perturbation theory (r2SCAN) gives RbTlIn2Se4 (I422) (temperature: 600, bands: hse06, carriers: electrons, doping: 19) an ion-clamped dielectric constant passed to AMSET of 6.7.
perturbation theory (r2SCAN) gives S4N2 (P4_2nm) an ion-clamped dielectric constant passed to AMSET of 3.7.
perturbation theory (r2SCAN) gives Cs2Cd2S3 (C2/m) an ion-clamped dielectric constant passed to AMSET of 4.4.
perturbation theory (r2SCAN) gives PbPtS3 (Pnma) (temperature: 600, bands: hse06, carriers: electrons, doping: 19) an ion-clamped dielectric constant passed to AMSET of 14.1.